{"compound": "Mg2Pb2S3Se", "space_group": "R3m", "method": "SOGGA", "enthalpy of formation [eV per atom]": -0.73}
{"compound": "ZrTi2Al5", "space_group": "I4/mmm", "system": "Sn substituting for Al (next to 8 Al and 4 Zr), 1 in 25", "method": "MACE-MPA-0 (machine-learned potential)", "ΔE_sub [eV]": 1.01}